crystal; space group; functional; result
Ba8Cu3Au3Zn2; P1; PBEsol; "cell volume (16 atoms) 512.2 Å³; volume per atom 32.01 Å³"
intermetallic BaLa; P4/nmm; r2SCAN; cell volume (4 atoms) 199.4 Å³
InPbTe; R-3m; rev-vdW-DF2; "cell volume (hexagonal axes) 689.8 Å³; number of atoms in the cell 18"
nickel oxide (Ni₅O₆); C2/m; r2SCAN+U; "cell volume 211.4 Å³; number of formula units Z 2; volume per atom 9.610 Å³"
GeSi₃; Cm; r2SCAN; "cell volume 165.8 Å³; number of formula units Z 2"
KGeO₃; P4mm; PBEsol; cell volume (5 atoms) 70.01 Å³
Au; I4/mmm; PBE; "cell volume 35.86 Å³; number of atoms in the cell 2; volume per atom 17.93 Å³"
YbSiBr₆; P-1; r2SCAN+rVV10; cell volume (Z = 10) 2792 Å³
CsRbK₂Ca₄Sb₄; I4mm; PET-OMat-S (machine-learned potential); "cell volume 991.8 Å³; number of formula units Z 2"
Ba2Zn3Ga; Pmm2; PBEsol; "cell volume 162.5 Å³; number of atoms in the cell 6"
scandium uranium oxide (Sc₂UO₆); P4₂/mnm; r2SCAN; cell volume (Z = 2) 231.5 Å³
lithium tungsten oxide (Li₄WO₅); C2/m; r2SCAN+U; cell volume (80 atoms) 695.2 Å³
NbW; Cmmm; PBEsol; "cell volume 65.72 Å³; number of atoms in the cell 4"
CdZn4SeTe4; Imm2; Stillinger-Weber (force field); "cell volume 564.3 Å³; number of formula units Z 2; volume per atom 28.22 Å³"
cadmium hafnium oxide (Cd₂HfO₄); C2/m; AM05; cell volume (Z = 2) 189.6 Å³
iridium silicide (Ir₂Si); Pnma; PET-MAD-S 1.6 (machine-learned potential); "cell volume 161.2 Å³; number of formula units Z 4; volume per atom 13.43 Å³"
ThGeSe; I4/mmm; MACE-MPA-0 (machine-learned potential); "cell volume (12 atoms) 289.2 Å³; volume per atom 24.10 Å³"
L12 TiNi₃; -; MEAM (force field); cell volume (4 atoms) 46.49 Å³
barium nickel arsenide (Ba₂NiAs₂); Ibam; r2SCAN; "cell volume 582.4 Å³; number of formula units Z 4; volume per atom 29.12 Å³"
magnetite (Fe₃O₄); -; rev-vdW-DF2; "cell volume 577.9 Å³; number of atoms in the cell 56"
wurtzite CdTe; -; PBE; "cell volume 143.7 Å³; number of atoms in the cell 4"
Hf2ZrTiO8; C222; MACE-MPA-0 (machine-learned potential); "cell volume 331.4 Å³; number of formula units Z 2"
intermetallic Fe₅Ir₇; Cmmm; r2SCAN; "cell volume 321.6 Å³; number of formula units Z 2"
Sr₃S₂Se; P-3m1; r2SCAN; cell volume (6 atoms) 172.3 Å³
Ti₄S₂Se₅Te; P3m1; LDA; "cell volume 236.0 Å³; number of atoms in the cell 12"
mercury palladium fluoride (HgPdF₄); P2₁/c; r2SCAN; cell volume (12 atoms) 167.2 Å³
Ga2Se2Te; R3m; rev-vdW-DF2; cell volume (hexagonal axes, Z = 3) 356.2 Å³
Hf₂Si₂SeS; P4mm; r2SCAN+SOC; "cell volume 104.4 Å³; number of formula units Z 1; volume per atom 17.39 Å³"
CuInAl₃GaS₈; R3m; PBEsol; "cell volume (hexagonal axes) 770.7 Å³; number of atoms in the cell 42"
B2 YZn; -; PW91; "cell volume (2 atoms) 45.37 Å³; volume per atom 22.69 Å³"
Hf₄Si₃Ge; Pmm2; optB88-vdW; "cell volume 163.2 Å³; number of formula units Z 1"
potassium tantalum niobium oxide (K₂TaNbO₆); R3m; MACE-MPA-0+D3(BJ) (machine-learned potential); "cell volume (hexagonal axes) 392.5 Å³; number of formula units Z 3"